orthorhombic PtSrZn [Pnma, orthorhombic], Ga replacing Pt, 1-in-8 replacement | DFT-HSE06 | substitution energy E_sub: 1.69 eV
monoclinic B3Ca5FO9 [Cm, monoclinic] | DFT-r2SCAN | bulk modulus K: 96 GPa
tetragonal GdTl [P4/mmm, tetragonal] | DFT-r2SCAN | mean atoms-in-molecules (AIM) basin volume for Gd: 21.3 Å^3 | mean atoms-in-molecules (AIM) basin volume for Tl: 33.5 Å^3
BaPd(010) (Cmcm)/Sc2Si2O7(010) (C2/m) interface | r2SCAN+rVV10 | closest atomic contact across the interface: 2.61 angstrom | interface dipole: -0.29 eV
orthorhombic CuPbSe3Yb [Cmcm, orthorhombic] | DFT-r2SCAN | DOS at E_F: 0.57 per eV per atom
orthorhombic barium cuprate [Cmcm, orthorhombic], T = 300 K | DFT-r2SCAN | lattice contribution to the thermal conductivity parallel to a: 2.7 W/mK | lattice thermal conductivity along the b axis: 2.9 W/mK | κ_L along c: 5.6 W/mK
cubic B4Pd12Y [Im-3, cubic] | DFT-r2SCAN | lightness in the CIE L*a*b* color space: 78 | a* coordinate in CIELAB color space: 1 | b* coordinate in CIELAB colour space: 16 | metric chroma C*_ab: 16
Zr5NbMn6 [Immm] | DFT-r2SCAN | Zr 4d partial density of states at the Fermi level per eV per Zr atom: 0.82 | Nb 4d partial density of states at the Fermi level per eV per Nb atom: 0.51 | Mn 3d partial density of states at the Fermi level per eV per Mn atom: 0.57
orthorhombic CsCuNd2Se4 [Cmcm, orthorhombic] | r2SCAN+rVV10 | magnitude of e²qQ/h at the Cu site: 13.6 MHz | highest pure quadrupole resonance frequency of copper: 7.24 MHz
triclinic O8PaTi2U [P1, triclinic] | r2SCAN+U | electron effective mass at 11° from the a axis: 4.3 m_e | effective mass of electrons at an angle of 4° to the crystallographic b axis: 13 m_e
orthorhombic MoO3Y [Pnma, orthorhombic] | r2SCAN+U | B/G ratio: 2.61 | speed of longitudinal sound waves: 6.70 km s⁻¹ | sound velocity v_T (shear mode): 3.38 km s⁻¹ | average sound velocity: 3.79 km s⁻¹ | Θ_D: 487 K | minimal lattice thermal conductivity (k_min): 1.4 W/mK
orthorhombic AsCoTe [Pmn21, orthorhombic], lattice fixed to that of IrAsTe | LAK | electronic density of states near the Fermi level (within about 0.2 eV): 0.097 states/eV per atom
orthorhombic Ag2AuBa3Mg6Pt3 [Fmm2, orthorhombic], (010)-plane biaxial strain: -3% | DFT-HSE06 | calculated band gap: 0.00 eV
SrMg11 [I41/amd] | DFT-r2SCAN | ε_1 at 633 nm: -26 | optical dielectric constant (imaginary part, 633 nm): 15
hexagonal GaGeLa2Zn2 [P-6m2, hexagonal] | DFT-HSE06 (remark: doubtful: it includes the strain energy of another functional's geometry) | enthalpy of formation: -0.66 eV atom⁻¹
La2Au3Si [Fmmm] | DFT-r2SCAN | unscreened Drude plasma energy: 3.07 eV | minimum Drude plasma frequency over polarization directions: 2.58 eV | lowest bulk plasmon energy: 12.28 eV | −ε′/ε″ (633 nm): 0.33 | fraction of incident sunlight absorbed by an opaque specimen: 43 % | daylight transmittance of a 10 nm film: 35 %